First-principles data

formula, symmetry, case, functional, remark, defect formation energy [eV]
palladium ditelluride, P-3m1, "neutral Te monovacancy (VTe), Te-rich growth conditions", r2SCAN+rVV10, -, 1.40
CaZn4Ge3, P4/mmm, "neutral Ca monovacancy (VCa), 32-atom supercell, referenced to the pure elements", BEEF-vdW, doubtful: it includes the strain energy of another functional's geometry, 1.71
CaYTeSe, R3m, "neutral antisite Y on the Te sublattice (YTe), 28-atom supercell, referenced to the pure elements", WC, doubtful: it includes the strain energy of another functional's geometry, 6.13
PdCu2Al3, P-3m1, "neutral Cu monovacancy (VCu), Cu-rich growth conditions", r2SCAN, -, 0.19
Cd5Zn3S7Se, P3m1, "neutral antisite Se on the S sublattice (SeS) (site 7 of 7), 48-atom supercell, referenced to the pure elements", MACE-MPA-0 (machine-learned potential), -, 0.01
La2Pd4InGe3, P-4m2, "neutral interstitial O (O(i)), 30-atom supercell, referenced to the pure elements", PBEsol, -, -2.52
CdInAsS, R3m, "neutral In monovacancy (VIn), In-rich growth conditions", r2SCAN+rVV10, -, 4.02
La2AgSi3, P-6m2, "neutral interstitial O (O(i)), 24-atom supercell, referenced to the pure elements", vdW-DF-cx, doubtful: it includes the strain energy of another functional's geometry, -3.84
Ti4TaNb3C8, C2/m, "neutral Ti monovacancy (VTi) (site 2 of 2), 48-atom supercell, referenced to the pure elements", r2SCAN, -, 6.56
HfZr2VTe8, P2/m, "neutral Te monovacancy (v(Te)) (site 2 of 4), 24-atom supercell, referenced to the pure elements", PET-OMat-S (machine-learned potential), doubtful: it includes the strain energy of another functional's geometry, 2.44
Cs3CoH6, Fm-3m, "neutral Cs monovacancy (VCs) (6-fold site), 30-atom supercell, referenced to the pure elements", r2SCAN, -, 1.43
Ti3InN2, P63/mmc, "neutral antisite Ti on the In sublattice (TiIn), 48-atom supercell, referenced to the pure elements", r2SCAN+SOC, doubtful: it includes the strain energy of another functional's geometry, 0.21
TaVO4, P2/c, "neutral O monovacancy (v(O)), Wyckoff position 4g (0.22, 0.12, 0.58), O-rich limit", r2SCAN+U, -, 6.25
SrSnS3, Pnma, "neutral S vacancy, site 4c at 0.35 0.25 0.5, S-rich", r2SCAN, -, 1.93
ordered ZnSe0.75Te0.25, Pmm2, "neutral interstitial H (H(i)), 32-atom supercell, referenced to the pure elements", r2SCAN+D3(BJ), -, 2.42
Nb5WCN5, Cm, "neutral N monovacancy (VN) (site 2 of 5), 36-atom supercell, referenced to the pure elements", r2SCAN+D3(BJ), -, 3.38
CuPt-ordered GaAs0.5P0.5, -, "neutral Ga monovacancy (VGa), Ga-rich growth conditions", r2SCAN, -, 3.89
CaIrGa3, I4mm, "neutral Ga monovacancy (VGa) (8-fold site), 25-atom supercell, referenced to the pure elements", optB88-vdW, doubtful: it includes the strain energy of another functional's geometry, 0.91
TiNb2V3N6, P1, "neutral N vacancy (site 4 of 6), 36-atom cell, from the pure elements", PBEsol, -, 1.87
Y4AsTe3, Cmmm, "neutral Te monovacancy (VTe) (site 2 of 2), 32-atom supercell, referenced to the pure elements", optB88-vdW, doubtful: it includes the strain energy of another functional's geometry, 3.59
Zr8ZnN4, P-1, "neutral Zr monovacancy (VZr) (site 1 of 2), 26-atom supercell, referenced to the pure elements", PBEsol, doubtful: it relaxed to a cell whose proportions differ from the given one's by over 8%, 3.40
La4SiAs2Se, P2/m, "neutral Si monovacancy (VSi), Si-rich growth conditions", r2SCAN+rVV10, -, 1.41
ordered CsCl0.75Br0.25, I4/mmm, "neutral Cs monovacancy (VCs) (next to 2 Br and 4 Cl), 32-atom supercell, referenced to the pure elements", PBEsol, -, 5.03
Cd2Sn3ZnO6, Cm, "neutral interstitial Cu (Cu(i)), 24-atom supercell, referenced to the pure elements", r2SCAN+rVV10, -, 1.54